compound  space group  method  result
C₁₇H₁₄N₂O  P1̄  r²SCAN+rVV10  main component Vzz of the EFG tensor at O 17.2 ×10²¹ V/m²; asymmetry parameter η of the O EFG tensor 0.70; absolute value of the nuclear quadrupole coupling constant of oxygen 10.7 MHz; highest nuclear quadrupole resonance frequency of oxygen 2.96 MHz
Co₂Pr₅B₆  R3̄m  DFT (r2SCAN)  main component Vzz of the EFG tensor at Co -1.13 ×10²¹ V/m²; asymmetry parameter η of the Co EFG tensor 0.00; absolute value of the nuclear quadrupole coupling constant of cobalt 11.4 MHz; highest nuclear quadrupole resonance frequency of cobalt 2.45 MHz; main component Vzz of the EFG tensor at B 0.55 ×10²¹ V/m²; asymmetry parameter η of the B EFG tensor 0.01
IrRuCa₂Si₂  P4̄m2  DFT (r2SCAN)  main component Vzz of the EFG tensor at Ca -1.22 ×10²¹ V/m²; asymmetry parameter η of the Ca EFG tensor 0.22; absolute value of the nuclear quadrupole coupling constant of calcium 1.21 MHz; highest nuclear quadrupole resonance frequency of calcium 0.257 MHz; asymmetry parameter η of the Ru EFG tensor 0.00
Ni4Ir3Zn  C2/m  DFT (r2SCAN)  main component Vzz of the EFG tensor at Zn -5.48 ×10²¹ V/m²; asymmetry parameter η of the Zn EFG tensor 0.13; absolute value of the nuclear quadrupole coupling constant of zinc 16.2 MHz; highest nuclear quadrupole resonance frequency of zinc 4.83 MHz
Hg2ZrS2  P-3m1  r²SCAN+rVV10  main component Vzz of the EFG tensor at Zr -1.40 ×10²¹ V/m²; asymmetry parameter η of the Zr EFG tensor 0.00; absolute value of the nuclear quadrupole coupling constant of zirconium 5.94 MHz; highest nuclear quadrupole resonance frequency of zirconium 1.78 MHz; main component Vzz of the EFG tensor at S 0.99 ×10²¹ V/m²; asymmetry parameter η of the S EFG tensor 0.00
Zn₂Ca₂Ge₃  Cmcm  DFT (r2SCAN)  main component Vzz of the EFG tensor at Zn -2.23 ×10²¹ V/m²; asymmetry parameter η of the Zn EFG tensor 0.68; absolute value of the nuclear quadrupole coupling constant of zinc 6.57 MHz; highest nuclear quadrupole resonance frequency of zinc 1.83 MHz
Au₂CuPd  P4/mmm  DFT (r2SCAN)  main component Vzz of the EFG tensor at Pd -2.79 ×10²¹ V/m²; asymmetry parameter η of the Pd EFG tensor 0.00; absolute value of the nuclear quadrupole coupling constant of palladium 44.5 MHz; highest nuclear quadrupole resonance frequency of palladium 13.4 MHz; main component Vzz of the EFG tensor at Cu 0.39 ×10²¹ V/m²; asymmetry parameter η of the Cu EFG tensor 0.00
Ba2CdThTe5  Cmc21  r²SCAN+rVV10  main component Vzz of the EFG tensor at Cd 12.3 ×10²¹ V/m²; asymmetry parameter η of the Cd EFG tensor 0.47; main component Vzz of the EFG tensor at Th -11.8 ×10²¹ V/m²; asymmetry parameter η of the Th EFG tensor 0.77; absolute value of the nuclear quadrupole coupling constant of thorium 889 MHz; highest nuclear quadrupole resonance frequency of thorium 244 MHz
Zn₅FeZr₆  Immm  DFT (r2SCAN)  main component Vzz of the EFG tensor at Fe 0.26 ×10²¹ V/m²; asymmetry parameter η of the Fe EFG tensor 0.82
Al₃RuY₈  P6₃mc  DFT (r2SCAN)  main component Vzz of the EFG tensor at Ru 1.45 ×10²¹ V/m²; asymmetry parameter η of the Ru EFG tensor 0.00; absolute value of the nuclear quadrupole coupling constant of ruthenium 16.1 MHz; highest nuclear quadrupole resonance frequency of ruthenium 4.84 MHz; main component Vzz of the EFG tensor at Al 1.13 ×10²¹ V/m²; asymmetry parameter η of the Al EFG tensor 0.57
CsKWS4  P21/m  r²SCAN+rVV10  main component Vzz of the EFG tensor at Cs 2.12 ×10²¹ V/m²; asymmetry parameter η of the Cs EFG tensor 0.38; absolute value of the nuclear quadrupole coupling constant of cesium 0.175 MHz; highest nuclear quadrupole resonance frequency of cesium 0.037 MHz; main component Vzz of the EFG tensor at K -1.31 ×10²¹ V/m²; asymmetry parameter η of the K EFG tensor 0.96
OsClF₃  P1̄  r²SCAN+rVV10  main component Vzz of the EFG tensor at Cl 19.1 ×10²¹ V/m²; asymmetry parameter η of the Cl EFG tensor 0.34; absolute value of the nuclear quadrupole coupling constant of chlorine 37.7 MHz; highest nuclear quadrupole resonance frequency of chlorine 19.2 MHz
Pt₂Pd₃Fe₂  Cmmm  DFT (r2SCAN)  main component Vzz of the EFG tensor at Fe 1.98 ×10²¹ V/m²; asymmetry parameter η of the Fe EFG tensor 0.24
C₁₄H₈Cl₂FeN₅S₂  P1̄  r²SCAN+rVV10  main component Vzz of the EFG tensor at Fe 2.24 ×10²¹ V/m²; asymmetry parameter η of the Fe EFG tensor 0.11
Ga₃Fe₃Mn₂  Pmmm  DFT (r2SCAN)  main component Vzz of the EFG tensor at Mn -3.40 ×10²¹ V/m²; asymmetry parameter η of the Mn EFG tensor 0.79; absolute value of the nuclear quadrupole coupling constant of manganese 27.1 MHz; highest nuclear quadrupole resonance frequency of manganese 7.42 MHz
Ag₂CuSc₈  C2/m  DFT (r2SCAN)  main component Vzz of the EFG tensor at Cu -1.69 ×10²¹ V/m²; asymmetry parameter η of the Cu EFG tensor 0.59; absolute value of the nuclear quadrupole coupling constant of copper 9.02 MHz; highest nuclear quadrupole resonance frequency of copper 4.77 MHz; main component Vzz of the EFG tensor at Ag -9.07 ×10²¹ V/m²; asymmetry parameter η of the Ag EFG tensor 0.40
Am₂Be₂SiO₇  P4̄2₁m  DFT (r2SCAN)  main component Vzz of the EFG tensor at Be -0.43 ×10²¹ V/m²; asymmetry parameter η of the Be EFG tensor 0.64; absolute value of the nuclear quadrupole coupling constant of beryllium 0.544 MHz; highest nuclear quadrupole resonance frequency of beryllium 0.290 MHz; main component Vzz of the EFG tensor at Si 1.00 ×10²¹ V/m²; asymmetry parameter η of the Si EFG tensor 0.00
YNi5P3  Cmcm  DFT (r2SCAN)  main component Vzz of the EFG tensor at Y 0.95 ×10²¹ V/m²; asymmetry parameter η of the Y EFG tensor 0.37
PtRhNi₂  P4/mmm  DFT (r2SCAN)  main component Vzz of the EFG tensor at Ni -1.42 ×10²¹ V/m²; asymmetry parameter η of the Ni EFG tensor 0.00; absolute value of the nuclear quadrupole coupling constant of nickel 5.56 MHz; highest nuclear quadrupole resonance frequency of nickel 2.78 MHz; asymmetry parameter η of the Rh EFG tensor 0.00
SnMgTeO₆  P3̄1c  DFT (r2SCAN)  main component Vzz of the EFG tensor at Mg 0.56 ×10²¹ V/m²; asymmetry parameter η of the Mg EFG tensor 0.00; absolute value of the nuclear quadrupole coupling constant of magnesium 2.71 MHz; highest nuclear quadrupole resonance frequency of magnesium 0.813 MHz; main component Vzz of the EFG tensor at Sn -0.152 ×10²¹ V/m²; asymmetry parameter η of the Sn EFG tensor 0.00
C14H4Cl2N2O6  P21/c  r²SCAN+rVV10  main component Vzz of the EFG tensor at N -2.24 ×10²¹ V/m²; asymmetry parameter η of the N EFG tensor 0.12; absolute value of the nuclear quadrupole coupling constant of nitrogen 1.11 MHz; highest nuclear quadrupole resonance frequency of nitrogen 0.863 MHz; main component Vzz of the EFG tensor at Cl 37.0 ×10²¹ V/m²; asymmetry parameter η of the Cl EFG tensor 0.28
Y2Pt3CuAl4  P-4m2  DFT (r2SCAN)  main component Vzz of the EFG tensor at Y 4.73 ×10²¹ V/m²; asymmetry parameter η of the Y EFG tensor 0.15; main component Vzz of the EFG tensor at Cu 1.37 ×10²¹ V/m²; asymmetry parameter η of the Cu EFG tensor 0.00; absolute value of the nuclear quadrupole coupling constant of copper 7.27 MHz; highest nuclear quadrupole resonance frequency of copper 3.64 MHz
AcCuTh2N4  Cmcm  DFT (r2SCAN)  main component Vzz of the EFG tensor at Cu -5.30 ×10²¹ V/m²; asymmetry parameter η of the Cu EFG tensor 0.90; absolute value of the nuclear quadrupole coupling constant of copper 28.2 MHz; highest nuclear quadrupole resonance frequency of copper 15.9 MHz; main component Vzz of the EFG tensor at Ac 16.7 ×10²¹ V/m²; asymmetry parameter η of the Ac EFG tensor 0.62
RbTlSrCl6  P-31c  r²SCAN+rVV10  main component Vzz of the EFG tensor at Rb 0.24 ×10²¹ V/m²; asymmetry parameter η of the Rb EFG tensor 0.00; absolute value of the nuclear quadrupole coupling constant of rubidium 0.762 MHz; highest nuclear quadrupole resonance frequency of rubidium 0.381 MHz; main component Vzz of the EFG tensor at Tl -0.71 ×10²¹ V/m²; asymmetry parameter η of the Tl EFG tensor 0.00
Cu₆Cs₄S₅  P31m  r²SCAN+rVV10  main component Vzz of the EFG tensor at Cu -9.40 ×10²¹ V/m²; asymmetry parameter η of the Cu EFG tensor 0.02; absolute value of the nuclear quadrupole coupling constant of copper 50.0 MHz; highest nuclear quadrupole resonance frequency of copper 25.0 MHz
SnBa₂Se₃F₂  Pnma  r²SCAN+rVV10  main component Vzz of the EFG tensor at Ba 4.98 ×10²¹ V/m²; asymmetry parameter η of the Ba EFG tensor 0.11; absolute value of the nuclear quadrupole coupling constant of barium 28.4 MHz; highest nuclear quadrupole resonance frequency of barium 14.2 MHz; main component Vzz of the EFG tensor at Sn -13.0 ×10²¹ V/m²; asymmetry parameter η of the Sn EFG tensor 0.27
SnPt₂LaSi  P4/nmm  DFT (r2SCAN)  main component Vzz of the EFG tensor at Si -1.23 ×10²¹ V/m²; asymmetry parameter η of the Si EFG tensor 0.00
NiPd  R-3m  DFT (r2SCAN)  main component Vzz of the EFG tensor at Ni -2.15 ×10²¹ V/m²; asymmetry parameter η of the Ni EFG tensor 0.00; absolute value of the nuclear quadrupole coupling constant of nickel 8.40 MHz; highest nuclear quadrupole resonance frequency of nickel 4.20 MHz; main component Vzz of the EFG tensor at Pd 3.94 ×10²¹ V/m²; asymmetry parameter η of the Pd EFG tensor 0.00
SnZn₃La₄  R3̄m  DFT (r2SCAN)  main component Vzz of the EFG tensor at Sn 2.77 ×10²¹ V/m²; asymmetry parameter η of the Sn EFG tensor 0.00
Nb2Ga3Al4  C2/m  DFT (r2SCAN)  main component Vzz of the EFG tensor at Nb -5.62 ×10²¹ V/m²; asymmetry parameter η of the Nb EFG tensor 0.45; absolute value of the nuclear quadrupole coupling constant of niobium 43.5 MHz; highest nuclear quadrupole resonance frequency of niobium 7.12 MHz
SnAgYS₃  Pnma  DFT (r2SCAN)  main component Vzz of the EFG tensor at Ag -4.42 ×10²¹ V/m²; asymmetry parameter η of the Ag EFG tensor 0.32; main component Vzz of the EFG tensor at Y 1.87 ×10²¹ V/m²; asymmetry parameter η of the Y EFG tensor 0.33; main component Vzz of the EFG tensor at Sn -8.92 ×10²¹ V/m²; asymmetry parameter η of the Sn EFG tensor 0.03
GaIn₂Pt₂  Immm  DFT (r2SCAN)  main component Vzz of the EFG tensor at In -4.49 ×10²¹ V/m²; asymmetry parameter η of the In EFG tensor 0.81; absolute value of the nuclear quadrupole coupling constant of indium 83.9 MHz; highest nuclear quadrupole resonance frequency of indium 13.2 MHz; main component Vzz of the EFG tensor at Ga 17.7 ×10²¹ V/m²; asymmetry parameter η of the Ga EFG tensor 0.62